Simulation summary

Compound	Symmetry	Functional	Remark	Result
Sn5Si3	R3m	PET-OMat-S (machine-learned potential)	-	cell volume (hexagonal axes) 721.7 Å³; number of atoms in the cell 24; volume per atom 30.07 Å³
rhombohedral CaCN<sub>2</sub>	No. 166	r2SCAN	-	volume of the unit cell (hexagonal axes, 12 atoms) 174.4 Å³
AgTe	F-43m	MS2	-	volume of the unit cell (8 atoms) 237.1 Å³
rock-salt TiN	Fm-3m	SCAN	-	conventional cell volume (8 atoms) 75.95 Å³
orthorhombic Li<sub>2</sub>AuAlN<sub>2</sub>	No. 31	PBE	-	unit cell volume (12 atoms) 144.7 Å³; volume per atom 12.06 Å³
trigonal Zr<sub>6</sub>C<sub>2</sub>N	No. 162	MACE-MPA-0 (machine-learned potential)	-	unit cell volume (9 atoms) 152.4 Å³
Ba2Fe2OSe2Br2	I4/mmm	CHGNet 0.3.0 (machine-learned potential)	-	unit cell volume 433.6 Å³; number of atoms in the cell 18
monoclinic Na<sub>2</sub>In<sub>2</sub>GeSe<sub>6</sub>	No. 9	vdW-DF-cx	-	cell volume V (Z = 4) 1259 Å³
zinc-blende AlP	F-43m	r2SCAN	-	cell volume V (8 atoms) 164.6 Å³
cubic Nb<sub>3</sub>Sn	No. 221	revPBE	-	unit cell volume 76.00 Å³; number of formula units Z 1
HfZrO<sub>4</sub>	No. 12	r2SCAN	-	unit cell volume 340.3 Å³; number of atoms in the cell 24; volume per atom 14.18 Å³
CrFeAs2	P-3m1	PBE	-	unit-cell volume 60.16 Å³; number of atoms in the cell 4
hexagonal TiIr<sub>3</sub>	No. 194	PBEsol	-	conventional cell volume 113.0 Å³; number of formula units Z 2
In2F3	C2/m	HSE06	-	cell volume (Z = 4) 374.5 Å³; volume per atom 18.73 Å³
orthorhombic La<sub>2</sub>NiN<sub>2</sub>	No. 69	r2SCAN	-	unit cell volume 339.9 Å³; number of atoms in the cell 20
monoclinic Sr<sub>3</sub>MgCdSb<sub>2</sub>Te<sub>2</sub>	No. 10	r²SCAN+rVV10	-	unit cell volume 596.9 Å³; number of formula units Z 2; volume per atom 33.16 Å³
cubic Cm<sub>2</sub>Zr<sub>2</sub>O<sub>7</sub>	No. 227	r2SCAN	-	unit cell volume (88 atoms) 1217 Å³
monoclinic HgMnSSe	No. 8	SevenNet-l3i5 (machine-learned potential)	-	volume of the conventional unit cell 419.7 Å³; number of formula units Z 4
SnC3O8	C2/m	LDA	-	unit cell volume (Z = 2) 207.6 Å³; volume per atom 8.651 Å³
orthorhombic PdPb<sub>3</sub>	No. 64	r2SCAN	-	cell volume V (32 atoms) 838.4 Å³
β-TaON	No. 14	r²SCANh	-	conventional cell volume (12 atoms) 127.2 Å³
CaPdF4	I4/mcm	PBE0	-	cell volume V (24 atoms) 326.9 Å³
AgAuZnCl4	I-4	TM	doubtful: it relaxed to a cell whose proportions differ from the given one's by over 8%	unit cell volume (14 atoms) 327.0 Å³
tetragonal TaIrCo<sub>6</sub>	No. 123	SOGGA	-	conventional cell volume 90.46 Å³; number of formula units Z 1; volume per atom 11.31 Å³